First-principles data

Formula; Symmetry; System; Method; Remark; Result
MoCoB; Pnma; dilute Mn solute; r2SCAN; it replaces Mo; "heat of solution ΔH_sol at the solubility limit 0.73 eV; solute-induced volume change -1.9 Å³ per solute atom; magnetic moment of the solute atom 2.9 Bohr magnetons"
Sc3Ta2WC6; C2/m, no. 12; -; r2SCAN; -; worst-axis ρ0λ 19.3 ×10⁻¹⁶ Ω m²
Zn2CrN3; Cmc21, no. 36; -; r2SCAN; -; "modulus of the chromium nuclear quadrupole coupling e²Qq/h 13.6 MHz; highest-frequency Cr NQR line 6.82 MHz"
ReB4; P63/mmc; -; r2SCANh; -; bulk modulus K 332 GPa